DFT results

Within DFT (r2SCAN), ordered HfRhSb0.5As0.5 [#6] is found to have a dNN(Hf–Rh) of 2.59 Å, a dNN(Rh–As) of 2.61 Å and a dNN(Rh–Sb) of 2.67 Å.